DFT results

Compound & Symmetry & System & Theory & Remark & Result \\
\hline
ZnTiO3 & R-3 & R-3 order with 38% unlike pairs & HSE06 & - & atomic volume 10.5 Å3/atom \\
TaSn$_3$Se$_8$ & P2/m, No. 10 & - & r2SCAN+D3(BJ) & without LO-TO splitting & highest Γ-point phonon frequency 259 1/cm \\
Tl$_3$TbEr$_2$Se$_6$ & C2/m, No. 12 & - & r2SCAN+rVV10 & 4f levels left out & energy above hull (E$_{hull}$) 0.0 meV per atom; crystallographic density D$_x$ 7.77 g/cc; formation energy with SOC -1.569 eV atom⁻¹ \\
ScMn$_2$Pt$_9$ & P4/mmm, No. 123 & - & r2SCAN & - & bulk elastic modulus 224 GPa \\
Ag3(SeO4)F & P-43m & - & r2SCAN & - & atomic volume 14.8 Å3/atom \\
Ag(111) on an AgScSe$_2$(10$\bar{1}$0) substrate & - & - & r2SCAN+rVV10 & - & shortest film–substrate distance 2.60 Å \\
Rb$_2$NaHoF$_6$ & I4/m, No. 87 & $\mathrm{Va_{F}}$, reduced coordinates (0, 0, 0.26), position 4e & HSE06 & 4f levels left out & transition level ε(1+/0) measured from the VBM 7.19 eV; donor ionization energy (1+/0) 1.70 eV; acceptor ionization energy (0/1-) 8.44 eV; transition level ε(0/1-) measured down from the CBM 0.45 eV \\
Na6RhF12 & P-1 & - & r2SCAN & - & number of electrons in occupied 4d states per Rh atom 6.4; normalized first moment of the occupied Rh 4d projected density of states about the VBM -4.50 eV; number of electrons in occupied 2p states per F atom 5.6; normalized first moment of the occupied F 2p projected density of states about the VBM -2.21 eV \\
huntite-type CeSc$_3$(BO$_3$)$_4$ & - & - & r2SCAN+U and HSE06 & - & static ε$_r$ 15.3 \\
InGa$_5$P$_4$As$_2$ & C222, No. 21 & - & r2SCAN+D3(BJ)-ATM & - & calculated widest gap in the density of states around E$_F$ 1.495 eV; calculated gap between the highest occupied and lowest unoccupied levels 1.495 eV \\
BiCoFeO$_5$ & Pbam, No. 55 & - & HSE06 & - & largest unsigned sphere-projected magnetic moment among iron sites 3.79 μ_B; largest unsigned sphere-projected magnetic moment among oxygen sites 0.19 μ_B \\
SbAs$_3$Te$_6$ & P2$_1$/m, No. 11 & - & G0W0 from HSE06 with spin-orbit coupling & - & E$_{inv}$ (G0W0, negative for inverted bands) 0.66 eV; class margin from G₀W₀ quasiparticle energies 0.66 eV \\
RuB$_2$(001) on a BaZrO$_3$(100) substrate & - & - & r2SCAN+rVV10 & this method failed a lab check: work of separation & work of separation 2.18 J/m2 \\
Pt(001) on top of La$_2$O$_3$(0001) & - & - & r2SCAN+rVV10 & - & interfacial distance 1.97 Å \\
Fr$_3$YbF$_6$ & R$\bar{3}$m, No. 166 & - & r2SCAN & - & average Bader charge of Fr 0.93 e; average Bader charge of Yb 2.29 e; average Bader charge of F -0.85 e \\
La$_2$Mg$_3$Cu$_2$Al & Cm, No. 8 & - & r2SCAN & - & ε$_2$^inter(3 eV) 8.0; ε$_2$^inter(5 eV) 6.2 \\
CoNiP$_6$ & C2/m, No. 12 & - & r2SCAN & - & ε$_2$^inter(3 eV) 21; ε$_2$^inter(5 eV) 14 \\
full-Heusler Fe$_2$TiSi & - & - & r2SCAN & - & formation energy per atom -0.53 eV atom⁻¹ \\
MgNiO$_2$ & Pmmm, No. 47 & uniaxially strained by -4.5% along [001] & rigid-ion Morse (force field) & - & atomic volume 9.2 Å3/atom \\
Ba1 Cs1 Te4 V1 & P2$_{1}$/m, No. 11 & - & r2SCAN+rVV10 & - & number of electrons in occupied 5s states per Te atom 1.8; normalized first moment of the occupied Te 5s projected density of states about the VBM -10.56 eV; number of electrons in occupied 5p states per Te atom 4.7; normalized first moment of the occupied Te 5p projected density of states about the VBM -2.05 eV \\
Ta$_2$Ga & I4/mcm, No. 140 & - & r2SCAN & - & σ$_{abs}$/V for a small spherical nanoparticle in water at λ = 400–700 nm 11 μm²/μm³; σ$_{abs}$/V for a small spherical nanoparticle in water at λ = 700–1350 nm 4.9 μm²/μm³ \\
Fe$_2$P$_2$U & P4/nmm & +1.5% equibiaxial strain in (001) & PBEsol & - & electronic DOS in a window of about ±0.2 eV centered on the Fermi energy 1.091 states/eV per atom; degree of spin polarisation around E$_F$ 42.60 %; maximum local spin moment 0.388 μ_B; E(ε) − E(0) 6.359 meV per atom; average in-plane normal stress (+ tensile, − compressive) 5.000 GPa \\
CsScS$_2$ & R$\bar{3}$m, No. 166 & - & HSE06 & - & calculated band gap E$_g$ 2.58 eV \\
CaYCuTe$_2$Se & Cmcm, No. 63 & - & r2SCAN with spin–orbit coupling & The undoped crystal's own electrons and holes change the coefficient by 10 μV/K or more up to 10¹⁹ per cm³ at 900 K, and the second set's often at heavier doping and lower temperature too. Those values hang on the gap, and on giving electrons and holes the same relaxation time. r2SCAN usually makes a gap too narrow. HSE06 gives these bands a gap of 1.01 eV & S$_a$ (undoped, 600 K) -166 uV/K; S$_a$ (undoped, 900 K) -138 uV/K; b-axis Seebeck coefficient α$_b$ (undoped, T = 600 K) 89 uV/K; b-axis Seebeck coefficient α$_b$ (undoped, T = 900 K) 84 uV/K; thermoelectric power of the undoped crystal parallel to the c axis at 600 K 177 uV/K; thermoelectric power of the undoped crystal parallel to the c axis at 900 K 56 uV/K \\